* orthorhombic Li3AgI4 (Fmm2, No. 42): DFT-PBEsol unit cell volume 1027 Å³, number of formula units Z 4
* cubic KLiBaZnF6 (F-43m, No. 216): DFT (r2SCAN) unit cell volume (Z = 4) 520.8 Å³
* Sc2InN3 (P-3m1): rSCAN unit cell volume 70.92 Å³, number of formula units Z 1
* Ti2CoAl3 (R-3m): DFT (r2SCAN) unit cell volume (hexagonal axes) 265.7 Å³, number of formula units Z 3, volume per atom 14.76 Å³
* trigonal LiCuB2Si2 (P-3m1, No. 164): DFT-PBE unit cell volume (6 atoms) 75.33 Å³
* cubic Mg3CdSe4 (P-43m, No. 215): PET-MAD-S 1.6 (machine-learned potential) unit cell volume 215.4 Å³, number of formula units Z 1
* tetragonal OsOCl4 (I4/m, No. 87): r2SCAN+rVV10 unit cell volume (Z = 2) 259.1 Å³
* tetragonal Sn2ZrTiO6 (I4mm, No. 107): SevenNet-0 (machine-learned potential) unit cell volume (20 atoms) 287.8 Å³
* orthorhombic Cu2CaGeS2Te2 (Fmm2, No. 42): SevenNet-l3i5 (machine-learned potential) unit cell volume 799.5 Å³, number of atoms in the cell 32
* tetragonal MnBeAs (P4/nmm, No. 129): r2SCAN+rVV10 unit cell volume 83.52 Å³, number of formula units Z 2
* TiNbGe (I4/mmm): optB88-vdW unit cell volume 207.5 Å³, number of formula units Z 4
* triclinic C14H12N2Se4 (P-1, No. 2): r2SCAN+D3(BJ) unit cell volume 348.7 Å³, number of atoms in the cell 32
* monoclinic La4O3N2 (C2/m, No. 12): DFT (r2SCAN) unit cell volume (Z = 2) 348.3 Å³, volume per atom 19.35 Å³
* rhombohedral Na3Sn2ClF6 (R-3c, No. 167): HSEsol unit cell volume (hexagonal axes, 72 atoms) 1202 Å³
* monoclinic Ca2VWO6 (P21/c, No. 14): DFT (r2SCAN) unit cell volume 230.6 Å³, number of formula units Z 2
* tetragonal CuHgPS4 (I-4, No. 82): DFT (r2SCAN) unit cell volume 308.0 Å³, number of atoms in the cell 14
* tetragonal Pb2STe (P4/mmm, No. 123): PET-OMAD-S (machine-learned potential) unit cell volume (4 atoms) 119.9 Å³
* CdAs2 (P-3m1): r2SCAN+D4 unit cell volume 64.86 Å³, number of formula units Z 1, volume per atom 21.62 Å³
* orthorhombic K3AgCl4 (Cmmm, No. 65): DFT-PBEsol unit cell volume (16 atoms) 437.2 Å³, volume per atom 27.33 Å³
* orthorhombic InGaNSb (Pmm2, No. 25): MS2 unit cell volume 82.24 Å³, number of atoms in the cell 4
* L12 MnPt3: DFT-PBE unit cell volume 60.60 Å³, number of formula units Z 1
* trigonal Ra2BaF6 (P-3m1, No. 164): DFT (r2SCAN) unit cell volume (9 atoms) 190.0 Å³
* TiMo (Fd-3m): LAK unit cell volume (Z = 8) 267.0 Å³, volume per atom 16.69 Å³
* Sc2SbTe (R3m): DFT (r2SCAN) unit cell volume (hexagonal axes) 310.4 Å³, number of atoms in the cell 12
* rhombohedral Mg2YPd4Al (R-3m, No. 166): PET-OMat-S (machine-learned potential) unit cell volume (hexagonal axes) 414.0 Å³, number of formula units Z 3
* Cu2PbAs2 (I-42d): DFT (LDA) unit cell volume 416.8 Å³, number of atoms in the cell 20
* tetragonal Al2SbP (P-4m2, No. 115): hybrid DFT (HSE06) unit cell volume 98.52 Å³, number of atoms in the cell 4
* tetragonal Li4RhH4F (I4/m, No. 87): r2SCAN+rVV10 unit cell volume (20 atoms) 200.2 Å³
* BaFe2PAs (I4mm): PET-MAD-S 1.6 (machine-learned potential) unit cell volume (10 atoms) 187.5 Å³
* tetragonal Cr6MnCoSn4 (I4mm, No. 107): N12 (remark: doubtful) unit cell volume 333.8 Å³, number of formula units Z 2, volume per atom 13.91 Å³
* monoclinic Cd3Zn3Se2Te4 (Cm, No. 8): DFT-PBEsol unit cell volume 694.6 Å³, number of formula units Z 2
* orthorhombic Li2Mo2O5(SeO3)2 (Pmn21, No. 31): r2SCAN+D3 unit cell volume 2609 Å³, number of formula units Z 12, volume per atom 12.79 Å³